First-principles data

At the r2SCAN+rVV10 with HSE06 band edges level, cubic CdSe(110) covered by orthorhombic Co2Si(001) (remark: this method failed a lab check: a barrier's change between two metals on one substrate) shows a Φ_Bn of -0.27 eV and a Φ_Bp of 1.66 eV.
At the r2SCAN with HSE06 band edges level, ScGa2/SiGe(100) (remark: this method failed its lab check) shows a Φ_Bn of 0.38 eV and a Φ_Bp of 0.65 eV.
According to r2SCAN with HSE06 band edges, Nb on CdTe(001) (remark: this method failed a lab check: a barrier's change between two contacts on one III–V crystal; this method failed a lab check: a barrier's change between two nitrides or other such compounds on Si or Ge) has a Φ_Bn of 0.449 eV and a Φ_Bp of 0.794 eV.
According to r2SCAN+rVV10 with HSE06 band edges, cubic Si(111) covered by tetragonal WSi2(110) (remark: this method failed a lab check: a barrier's change between two metals on one substrate) has a Φ_Bn of 0.84 eV and a Φ_Bp of 0.28 eV. Measurements on WSi2 on Si find a Schottky barrier for electrons of 0.65 eV ((100) face, n-type Si, polycrystalline silicide) and a Schottky barrier for holes of 0.43 eV (p-type).
According to r2SCAN with hybrid band edges, amorphous Dy0.6Si0.4O1.7 on SiGe3 (remark: a learned potential made the glass; this method failed its lab check; 4f levels left out) has a conduction band discontinuity (insulator minus the semiconductor) of 2.967 eV and a valence band discontinuity (barrier for holes from the semiconductor into the insulator) of 3.135 eV.
At the r2SCAN+rVV10 with HSE06 band edges level, monoclinic HfZrO4(001) [ferroelectric hafnia (100)] covered by cubic V3Sb(100) (remark: this method failed a lab check: a barrier's change between two metals on one substrate) shows a Φ_Bn of 1.68 eV and a Φ_Bp of 4.04 eV.
At the r2SCAN with HSE06 band edges level, NbCr2/AlGaN2(0001) (remark: this method failed its lab check) shows a Φ_Bn of 1.40 eV and a Φ_Bp of 2.79 eV.
At the r2SCAN+rVV10 with HSE06 band edges level, P63/mmc Tm(0001) on F-43m InP(110) (remark: this method failed a lab check: a barrier's change between two metals on one substrate; 4f levels left out) shows a Φ_Bn of 0.188 eV and a Φ_Bp of 1.19 eV.
According to r2SCAN+rVV10 with HSE06 band edges, orthorhombic GeAsSe(001) covered by hexagonal NbN(10-10), lattice match 2 (remark: this method failed a lab check: a barrier's change between two metals on one substrate) has a Φ_Bn of 1.70 eV and a Φ_Bp of 0.573 eV.
According to r2SCAN with HSE06 band edges, ScCu2Ga/BP(001) (remark: this method failed its lab check) has a Φ_Bn of 0.58 eV and a Φ_Bp of 1.36 eV.
According to r2SCAN with HSE06 band edges, Nb3Os/Si(111) (remark: this method failed its lab check) has a Φ_Bn of 0.23 eV and a Φ_Bp of 0.89 eV.
According to r2SCAN+rVV10 with HSE06 band edges, Fm-3m Ir(110) on Pnma InSbS3(001) (remark: this method failed a lab check: a barrier's change between two metals on one substrate) has a Φ_Bn of 0.52 eV and a Φ_Bp of 1.63 eV.
At the r2SCAN with hybrid band edges level, GaN with an a-Sr0.6Be0.4O overlayer (remark: a learned potential made the glass; this method failed a lab check: barrier for electrons) shows a conduction band discontinuity (insulator minus the semiconductor) of 1.391 eV.
According to r2SCAN+rVV10 with HSE06 band edges, zinc-blende BeTe(110) covered by tetragonal Ba2Nb5O9(001) (remark: this method failed a lab check: a barrier's change between two metals on one substrate) has a Φ_Bn of 0.330 eV and a Φ_Bp of 2.05 eV.
According to r2SCAN+rVV10 with HSE06 band edges, 1L MoS2 supported on HfN(100) (remark: this method failed a lab check: a barrier's change between two contacts, against spectra) has a Φ_Bn of 0.335 eV and a Φ_Bp of 1.74 eV.
According to r2SCAN+rVV10 with HSE06 band edges, palmierite-type Ba3V2O8(01-12) covered by cubic Co2MnSi(110) (remark: this method failed a lab check: a barrier's change between two metals on one substrate) has a Φ_Bn of 1.61 eV and a Φ_Bp of 3.73 eV.
At the r2SCAN with HSE06 band edges level, VPd3/Ge(110) (remark: this method failed its lab check) shows a Φ_Bn of 0.62 eV and a Φ_Bp of 0.03 eV.
According to r2SCAN+rVV10 with HSE06 band edges, P4/mmm PdHg(110) on P-4m2 AlGaAs2(100) [zincblende (110)] (remark: this method failed a lab check: a barrier's change between two metals on one substrate) has a Φ_Bn of 1.05 eV and a Φ_Bp of 0.70 eV.
At the r2SCAN+rVV10 with HSE06 band edges level, 1L PtSe2 supported on Mg(0001) (remark: the sheet didn't stay whole; this method failed a lab check: a barrier's change between two contacts, against spectra) shows a Φ_Bn of 1.32 eV and a Φ_Bp of 0.418 eV.
According to r2SCAN with HSE06 band edges, ZrNi3/AlGaN2(000-1) (remark: this method failed its lab check) has a Φ_Bn of 1.81 eV and a Φ_Bp of 2.38 eV.
At the r2SCAN with HSE06 band edges level, Er3Si5/Si(110), with Sc segregation (remark: this method failed its lab check; 4f levels left out) shows a Φ_Bn of 0.66 eV and a Φ_Bp of 0.46 eV.
According to r2SCAN with HSE06 band edges, IrSn/AlN(000-1) (remark: this method failed its lab check) has a Φ_Bn of 2.82 eV and a Φ_Bp of 2.79 eV.
According to r2SCAN+rVV10 with HSE06 band edges, Cmcm ScGe(001) on P-3m1 Pr2O2Se(0001) (remark: this method failed a lab check: a barrier's change between two metals on one substrate; 4f levels left out) has a Φ_Bn of 1.03 eV and a Φ_Bp of 1.97 eV.
According to r2SCAN+rVV10 with HSE06 band edges, P6/mmm LaZn5(0001) on Fm-3m HfO2(111) (remark: this method failed a lab check: a barrier's change between two metals on one substrate) has a Φ_Bn of 1.03 eV and a Φ_Bp of 4.40 eV.